r²SCAN run on CaPbSn4 (Immm) finished: unit cell volume (12 atoms) = 334.8 Å³
r²SCAN run on Th2Ga4Al3 (Cmce) finished: cell volume V = 721.4 Å³, number of atoms in the cell = 36
MACE-MPA-0 (machine-learned potential) run on hexagonal LiO (P63/mmc) finished: unit cell volume (8 atoms) = 69.46 Å³, volume per atom = 8.682 Å³
r2SCAN+U run on Al2MoF9 (P-3m1) finished: volume of the conventional unit cell = 160.6 Å³, number of atoms in the cell = 12, volume per atom = 13.38 Å³
LDA run on TaSi5Mo2Ru4 (I4/mmm) finished: cell volume V (Z = 2) = 316.4 Å³, volume per atom = 13.18 Å³
HSE run on Hf2Ge (I4/mcm) finished: volume of the conventional unit cell (Z = 4) = 232.1 Å³
optB88-vdW run on YSc2Au3 (P4/mmm) finished: unit-cell volume = 122.3 Å³, number of formula units Z = 1
Stillinger-Weber (force field) run on Cd2STe (Pmn21) finished: cell volume = 232.7 Å³, number of formula units Z = 2
r²SCAN run on Au3Ag (I4/mmm) finished: cell volume = 139.7 Å³, number of formula units Z = 2
vdW-DF-cx run on Sr2ZnSn2OS6 (P-421m) finished: unit-cell volume = 584.4 Å³, number of atoms in the cell = 24
HSE run on Ir2Mo2Si3Ge (P4mm) finished: unit cell volume = 109.0 Å³, number of formula units Z = 1
r²SCAN run on SrGe2O5 (C2/c) finished: volume of the conventional unit cell = 385.0 Å³, number of atoms in the cell = 32
r2SCAN+U run on Li3Fe2(PO4)3 (R-3) finished: unit cell volume (hexagonal axes) = 1355 Å³, number of atoms in the cell = 120, volume per atom = 11.29 Å³
r2SCAN+D4 run on hexagonal MgB2 finished: unit cell volume (3 atoms) = 28.32 Å³
r²SCAN run on Lu3In3Te2Se4 (P1) finished: volume of the unit cell (Z = 1) = 364.7 Å³, volume per atom = 30.39 Å³
GGA-PBEsol run on Ni6Zn2N (P4/mmm) finished: unit cell volume = 94.66 Å³, number of atoms in the cell = 9, volume per atom = 10.52 Å³
r²SCAN run on Y2ZrPt9 (P4/mmm) finished: unit cell volume (Z = 1) = 202.6 Å³
GGA-PBEsol run on HfNb2CN2 (I4mm) finished: unit cell volume (Z = 2) = 132.7 Å³, volume per atom = 11.06 Å³
PET-OMAD-S (machine-learned potential) run on Pb3Zn2SeTe4 (R3m) finished: unit-cell volume (hexagonal axes) = 834.1 Å³, number of formula units Z = 3, volume per atom = 27.80 Å³
WC run on Li (R-3m) finished: unit-cell volume (hexagonal axes) = 60.25 Å³, number of atoms in the cell = 3
r2SCAN+rVV10 run on Mg5CBi2 (Cmc21) finished: volume of the unit cell (64 atoms) = 1404 Å³, volume per atom = 21.94 Å³
r²SCAN run on Zr4Ni4AlGaSb2 (I-4) finished: volume of the conventional unit cell (24 atoms) = 434.6 Å³
r2SCAN+SOC run on SrCuSi (I41md) finished: cell volume V (Z = 4) = 265.9 Å³
PBE+D4 run on Rb2CuSbCl6 (P-3m1) finished: unit cell volume = 280.6 Å³, number of atoms in the cell = 10
BLYP run on Pd2ZrGa (Fm-3m) finished: volume of the conventional unit cell (16 atoms) = 283.5 Å³
r2SCAN+rVV10 run on Na3UTe4 (P2/c) finished: unit cell volume (16 atoms) = 505.1 Å³, volume per atom = 31.57 Å³
EAM (force field) run on Pd8Ag (C2/m) finished: cell volume V (Z = 2) = 268.6 Å³
r²SCAN run on Nb3Pd (Pm-3n) finished: cell volume V (Z = 2) = 138.6 Å³, volume per atom = 17.32 Å³
r²SCAN run on Hf4Ta2InPbB8 (P3m1) finished: conventional cell volume = 206.7 Å³, number of atoms in the cell = 16, volume per atom = 12.92 Å³
r²SCAN run on Tl2Cu2Zr3S8 (C2/m) finished: unit-cell volume = 679.2 Å³, number of formula units Z = 2
GGA-PBEsol run on TiMnIr (Imma) finished: conventional cell volume = 168.6 Å³, number of formula units Z = 4, volume per atom = 14.05 Å³
MACE-MPA-0 (machine-learned potential) run on Sn4C2AsSe (P-6m2) finished: unit cell volume = 147.0 Å³, number of formula units Z = 1, volume per atom = 18.37 Å³